Calculated properties

Q: What does HSE give for the Ca_Zr–Hᵢ pair in monoclinic O₂Zr (remark: the host may rearrange around Ca_Zr(0))?
A: The binding energy E_b (energy released on pairing) for neutral defects is 3.93 eV.

Q: What does r²SCAN give for monoclinic BaIn₂O₄(001) surface in P2₁/c, monoclinic (top layer O, then BaIn₂O₂, from the bulk band edges)?
A: The E_vac − E_CBM is 3.67 eV.

Q: What does r²SCAN+rVV10 give for monoclinic K₂Te₃Zr in P2₁/c, monoclinic?
A: The EFG V_zz (Zr) is -2.83 ×10²¹ V/m², the EFG asymmetry parameter η at the Zr site is 0.49, the abs(C_Q) for Zr is 12.1 MHz and the maximum zirconium nuclear quadrupole resonance (NQR) frequency is 3.47 MHz.

Task: estimate the SCAN0 result for the point defect As_P (site 2 of 3) in alpha-P₂Zn₃ in P4₂/nmc, tetragonal (substituted fraction x = 1/16).
Answer: theoretical max. energy gap near E_F 1.858 eV and theoretical highest occupied to lowest unoccupied eigenvalue gap 1.858 eV
In the lab, undoped P2Zn3 (tetragonal, P42/nmc) shows a band gap of 1.5 eV (direct).

Task: estimate the SevenNet-l3i5 (machine-learned potential) result for rhombohedral F₆KU in R3̄, rhombohedral.
Answer: cell volume per atom 18.1 Å^3/atom

Q: What does HSE give for tetragonal Fr₂I₂K₂O in I4/mmm, tetragonal (remark: without LO-TO splitting)?
A: The highest optical phonon frequency at Γ is 257 1/cm.

Task: estimate the r²SCAN+rVV10 result for monoclinic Br₆PdTc in C2/m, monoclinic.
Answer: formation energy relative to the convex hull 45 meV per atom, crystal binding energy relative to isolated atoms 2.96 eV/atom and volumetric mass density 4.87 g cm⁻³

Task: estimate the r²SCAN result for BaNi2In9 in P6/mmm.
Answer: σ_abs/V for a small spherical nanoparticle in water at λ = 400–700 nm 12 μm²/μm³ and σ_abs/V for a small spherical nanoparticle in water at λ = 700–1350 nm 3.0 μm²/μm³

Task: estimate the r²SCAN result for Sc3TiTa3N8 in R-3m.
Answer: bare Drude plasma energy 4.83 eV, minimum Drude plasma frequency over polarization directions 4.00 eV, position of the lowest plasmon resonance 2.12 eV, optical transparency window width ΔE above the plasmon 0.00 eV, −ε_1/ε_2 at 633 nm 0.68 and solar absorptivity of the opaque material 47 %

Task: estimate the r²SCAN result for the point defect Sb_Se (site 2 of 3) in monoclinic Hf₂Se₃Te in Pm, monoclinic (substituted fraction x = 1/12) (remark: doubtful: it includes the strain energy of another functional's geometry).
Answer: substitution energy 2.74 eV

Task: estimate the r²SCAN result for TiRhAu in Cmcm.
Answer: wavelength of the dip in R(λ) 410 nm and reflectance at the dip 52 %

Q: What does r²SCAN give for monoclinic Ca₂Ir₇P₃Sc in Cm, monoclinic?
A: The cell volume per atom is 16.1 Å^3/atom.

Q: What does r²SCAN give for rhombohedral Bi₈CsN₈Zr₁₂ in R3̄m, rhombohedral?
A: The theoretical E_gap is 0.00 eV.

Q: What does r²SCAN+rVV10 shifted to the HSE06 gap give for C7H8CuIN2O in P-1?
A: The direct absorption onset at α = 1 μm⁻¹ is 2.84 eV, the theoretical absorption onset relative to the band gap is 0.04 eV, the direct absorption onset at α = 10 μm⁻¹ is 3.24 eV, the direct contribution to the absorption coefficient at 589 nm is 0.00 per μm and the ideal solar conversion efficiency of a 0.5 micron thick PV cell without phonon-assisted absorption is 6.4 %.

Task: estimate the HSE06+D3 result for zinc-blende GaSb in F4̄3m, cubic.
Answer: cell volume per atom 27.6 Å^3/atom

Q: What does r²SCAN+rVV10 with HSE06 band edges give for 1L-In2Se3-tet/1L-MoTe₂?
A: The conduction band lineup (In₂Se₃-tet measured from MoTe₂) is -0.233 eV.

Task: estimate the r²SCAN result for trigonal AlPd₃Sc₂ in P3̄m1, trigonal.
Answer: ε″ (interband, 3 eV) 6.1 and ε″ (interband, 5 eV) 11

Task: estimate the r²SCAN+rVV10 result for Zr2PSe2 in R-3m.
Answer: ε″ (interband, 3 eV) 10 and ε″ (interband, 5 eV) 9.6

Task: estimate the PET-MAD-S 1.6 (machine-learned potential) result for monoclinic Cd₆SSe₂Te₃ in C2/m, monoclinic.
Answer: G_Hill 27.05 GPa, Hill-averaged Young's modulus 70.31 GPa, Poisson's ratio (Hill) 0.300, longitudinal wave velocity of the polycrystalline aggregate 3.703 km/s, aggregate shear-wave velocity V_S 1.980 km/s and Θ_D (elastic) 225.1 K

Task: estimate the HSE result for orthorhombic Au₅Pd₆Sb in Immm, orthorhombic.
Answer: theoretical E_gap 0.00 eV

Task: estimate the r²SCAN result for YGaO3 in C2/c.
Answer: RMS atomic displacement (O, a axis, 298 K) 0.088 Å, root mean square displacement (RMSD) of O along the crystallographic b axis at 298 K 0.091 Å and root-mean-square displacement of oxygen along the c axis at 298 K 0.083 Å

Q: What does HSE give for BiScS2 in P2/c?
A: The theoretical E_gap is 0.00 eV.

Task: estimate the r²SCAN result for orthorhombic Cu₂GaLa₂(100) surface in Immm, orthorhombic (8.6 Å thick film).
Answer: nearest-neighbor distance averaged over all atoms 2.704 Å, slab thickness between the outermost nuclei 6.606 Å and separation of the closest pair of atoms 2.417 Å

Task: estimate the r²SCAN result for tetragonal AlGaMn(101) surface in P4₂/mmc, tetragonal (top layer Mn, then 2 Al and, on the other side, top layer 2 Ga, then Mn).
Answer: mean surface excess energy per unit area 1.70 J/m² and mean tensile surface stress τ (in-plane average) -0.1 N/m